Computed values

| crystal | space group | theory | remark | result |
|---|---|---|---|---|
| ScMgRh2 | Fm-3m | DFT-PBEsol | - | unit-cell volume (Z = 4) 245.4 Å³; volume per atom 15.34 Å³ |
| orthorhombic CsI | Cmcm | DFT-HSE06 | - | unit-cell volume 433.8 Å³; number of formula units Z 4 |
| monoclinic Na₂HOBr | P2₁/m | DFT-r2SCAN | - | unit-cell volume (10 atoms) 165.9 Å³ |
| NbMoO2F4 | Imm2 | r²SCAN+U | - | unit-cell volume 260.5 Å³; number of atoms in the cell 16 |
| monoclinic FeAl₂Mg₂S₆ | C2/m | BEEF-vdW | doubtful: the cell isn't fully relaxed | unit-cell volume (22 atoms) 394.8 Å³ |
| tetragonal MoK₂O₄ | I4̄2d | DFT-r2SCAN | - | unit-cell volume 618.2 Å³; number of atoms in the cell 28; volume per atom 22.08 Å³ |
| K2ReF4Cl2 | P4/mmm | MACE-MPA-0 (machine-learned potential) | - | unit-cell volume (Z = 1) 189.1 Å³ |
| hexagonal ZnPtBa₂C₆ | P6̄m2 | r²SCAN+rVV10 | - | unit-cell volume 160.7 Å³; number of formula units Z 1; volume per atom 16.07 Å³ |